Compound & Space group & Method & net magnetization [Bohr magnetons per atom] \\
\hline
CdZn2InTe4 & R3m & r2SCAN & 0.0 \\